crystal & space group & system & functional & remark & result \\
\hline
cubic CaCu₄Zn & F4̄3m, no. 216 & - & r²SCAN & metallic, and in good metals electrons carry most of the heat & Pugh ratio (K/G) 3.48; longitudinal sound velocity vL 4.43 km s⁻¹; transverse speed of sound 2.02 km s⁻¹; average sound velocity 2.27 km s⁻¹; T_Debye 277 K; minimal lattice thermal conductivity (k_min) 0.79 W/m·K \\
triclinic BaNpO₄(OH)·H₂O & P1̄, no. 2 & negative charge carriers (e⁻) & HSE06+SOC & The electrons are so heavy that they may hop rather than move in bands, which the calculation assumes & S (900 K, doping 1e+18 cm⁻³) -820 μV/K; S (900 K, doping 1e+19 cm⁻³) -622 μV/K; S (900 K, doping 1e+20 cm⁻³) -423 μV/K; S (900 K, doping 1e+21 cm⁻³) -222 μV/K \\
cubic Cr₄MgMnSe₈ & F4̄3m, no. 216 & - & r²SCAN & - & E above hull 0.0 meV/atom; cohesive energy 3.76 eV/atom; volumetric mass density 5.00 g/cm³ \\
LaYCu2O2Se2 & P4mm & - & r²SCAN+SOC & - & intrinsic S at T = 900 K (DOS scattering model) -900 μV/K \\
rhombohedral P₄SbY₅ & R3̄m, no. 166 & - & r²SCAN & - & (1/ρ)(dρ/dT) at 300 K 0.38 % per K; resistivity ρ at T = 77 K 4.7 micro-ohm cm; ρ_wire (8 nm, 300 K, best of three axes) 69 micro-ohm cm; current-weighted MFP at 300 K 18 nm; Drude relaxation time at 300 K 27 fs; electronic contribution to the thermal conductivity at 300 K (Wiedemann–Franz law) 21 W/m·K \\
InNbO3 & R-3 & electrons & HSE06+SOC & - & highest power factor normalised by the relaxation time at 300 K 35 ×10¹⁰ W/(m K² s); highest power factor normalised by the relaxation time at 600 K 46 ×10¹⁰ W/(m K² s); highest power factor normalised by the relaxation time at 900 K 50 ×10¹⁰ W/(m K² s) \\
Li2CeTeO6 & R-3 & - & HSE06 & - & calculated minimum vertical gap between the valence and conduction bands 3.64 eV; calculated E_gap with SO coupling 3.53 eV; calculated Eg^dir (with SOC) 3.57 eV \\
tetragonal AsGaMo & P4/nmm, no. 129 & in the unit cell of TaGaAs & HSE06 & - & calculated band gap 0.0 eV \\
tetragonal Ag₅Au₄Pd & P4/mmm, no. 123 & - & r²SCAN & - & Im ε_inter at ħω = 0.5 eV 50; Im ε_inter at ħω = 0.75 eV 34; Im ε_inter at ħω = 1 eV 13; Im ε_inter at ħω = 1.25 eV 9.5; Im ε_inter at ħω = 1.5 eV 8.0; Im ε_inter at ħω = 2 eV 5.4 \\
trigonal C₄NbSi₃ & P3m1, no. 156 & - & MACE-MPA-0 (machine-learned potential) & without LO-TO splitting & highest optical phonon frequency at Γ 787 1/cm \\
rhombohedral Cl₃V & R3̄, no. 148 & - & r²SCAN+U+rVV10 & - & spin moment at the V site 1.75 μ_B \\
tetragonal SnY₅Zn₂ & I4/mcm, no. 140 & - & r²SCAN & - & Drude plasma energy ħΩ_p 1.69 eV; rms Fermi velocity ⟨v_F²⟩^(1/2) 2.34 ×10⁵ m/s; product of resistivity and mean free path 44.3 ×10⁻¹⁶ Ω m²; min. plasma freq. 1.35 eV; maximum plasma frequency 2.21 eV; resistivity scaling figure of merit ρλ for the best axis 27.4 ×10⁻¹⁶ Ω m² \\
monoclinic BaNi₂Sn₂ & C2/m, no. 12 & - & r²SCAN & - & N(EF) including spin-orbit coupling 0.45 per eV per atom \\
rhombohedral Bi₂FeNaO₆ & R3, no. 146 & - & r²SCAN+U & - & volumetric mass density 7.30 g/cm³ \\
tetragonal Bi₂O₆Pb & P4₂/mnm, no. 136 & - & HSE06 & - & magnetic moment per atom 0.0 μB per atom \\
Ta4MoFe & P4/mmm & - & r²SCAN & - & modulus of rigidity 85 GPa; modulus of elasticity in tension 225 GPa \\
orthorhombic Au₂O₇Te₂ & Pba2, no. 32 & - & r²SCAN+rVV10 & - & atomic volume 15 Å3/atom \\
monoclinic MoNbSb₂Te₅Ti & Cm, no. 8 & - & r²SCAN+rVV10 & - & formation enthalpy -0.4 eV/atom \\
orthorhombic AuCuRhZn & Pmmm, no. 47 & - & r²SCAN & - & N(EF) including spin-orbit coupling 0.55 per eV per atom \\
SrAuGa & P-6m2 & - & r²SCAN & metallic, and in good metals electrons carry most of the heat & Pugh ratio (K/G) 2.38; longitudinal sound velocity vL 3.27 km s⁻¹; transverse speed of sound 1.70 km s⁻¹; average sound velocity 1.90 km s⁻¹; T_Debye 193 K; minimal lattice thermal conductivity (k_min) 0.43 W/m·K \\
orthorhombic DyIn₂Ni & Cmcm, no. 63 & - & r²SCAN & - & λep 0.27; Σλ_ν/λ for the three lowest phonon branches (ν = 1–3) 24 %; superconducting critical temperature Tc in the absence of 4f moments 0.00 K; anisotropic superconducting Tc neglecting 4f magnetic moments 0.00 K; renormalized Sommerfeld coefficient γ0(1 + λep) 4.8 mJ/(K² mol of formula units); DOS at EF summed over both spin channels 0.40 per eV per atom \\
orthorhombic AgCaSTe₂Y & Cmcm, no. 63 & - & r²SCAN+rVV10 & - & calculated Eg^dir (with SOC) 1.26 eV \\
MgAs2O6 & P-31m & electrons & r²SCAN+SOC & - & S (600 K, doping 1e+18 cm⁻³) -465 μV/K; S (600 K, doping 1e+19 cm⁻³) -270 μV/K; S (600 K, doping 1e+20 cm⁻³) -105 μV/K \\
tetragonal Bi₃Pd₁₂Pt & P4/mmm, no. 123 & - & r²SCAN & - & Pd 4d projected DOS at the Fermi level (states/eV per Pd atom) 0.28; Pt 5d projected DOS at the Fermi level (states/eV per Pt atom) 0.96; Bi 6s projected DOS at the Fermi level (states/eV per Bi atom) 0.026; Bi 6p projected DOS at the Fermi level (states/eV per Bi atom) 0.24 \\
hexagonal Cd₁₂In₁₂Na₅ & P6̄m2, no. 187 & - & r²SCAN & - & atomic volume 27 Å3/atom \\
cassiterite (O₂Sn) & - & nearest-neighbor Hᵢ–Ga_Sn pair & r²SCAN & - & E_bind ((Ga_Sn–Hᵢ) (q = 0) from Ga_Sn (q = -1) + Hᵢ (q = +1), isolated defects minus complex) 0.79 eV \\
F-43m NbRuSb(110) on P-4m2 Ga2AsP(112) [zincblende (110)] & - & - & r²SCAN+rVV10 & - & work of interfacial separation 1.82 J m-2; closest atomic contact across the interface 2.48 Å; interface dipole potential -0.79 eV \\
orthorhombic AlCuHg₂Te₄ & Pmn2₁, no. 31 & Hᵢ, Δμ at the growth limit of lowest defect ΔHf & r²SCAN+rVV10 with HSE06 band edges & - & defect formation enthalpy with the Fermi energy at midgap 1.73 eV \\
monoclinic FeNb₃Se₁₀ & Pm, no. 6 & - & r²SCAN+rVV10 & - & DOS(EF) 0.29 per eV per atom \\
RbK3Na2As2 & P3m1 & -3% uniaxial strain along [11-20] & r²SCAN & - & lowest zone-center optical phonon frequency (negative if imaginary) 48.54 1/cm \\
orthorhombic O₄Pr₂SiTe & - & - & r²SCAN & - & minimum Si–O interatomic distance 1.63 Å; minimum Pr–O interatomic distance 2.49 Å; minimum Pr–Te interatomic distance 3.20 Å \\
orthorhombic Ag₂GeS₃ & Cmc2₁, no. 36 & Cr_Ge & r²SCAN, against HSE06's band edges & - & EA − EV 1.29 eV; depth of the defect's deepest level from the nearer band edge 0.35 eV; defect emission peak energy 1.01 eV \\